Simulation summary

CaAgSn₂ [No. 139] by r²SCAN => calcium electric field gradient (Vzz) 0.28 ×10²¹ V/m², EFG asymmetry parameter η at the Ca site 0.00, Ca quadrupolar coupling constant CQ (absolute value) 0.274 MHz, highest nuclear quadrupole resonance frequency of calcium 0.059 MHz, silver electric field gradient (Vzz) 1.29 ×10²¹ V/m², EFG asymmetry parameter η at the Ag site 0.00
AuZn₁₅ [No. 187] by r²SCAN => G-modulus 33.8 GPa, elastic modulus (E) 90.8 GPa, transverse contraction ratio 0.34, density 8.56 g/cm³, bulk modulus under hydrostatic loading 93.3 GPa, Ranganathan–Ostoja-Starzewski anisotropy index 3.5
B2 ScMg by r²SCAN => absorption cross section per unit volume of a small sphere in water from 400 to 700 nm 24 μm²/μm³, absorption cross section per unit volume of a small sphere in water from 700 to 1350 nm 7.1 μm²/μm³
Sr2SnC3 [Pmm2] by r²SCAN+rVV10 => E_f -0.1 eV per atom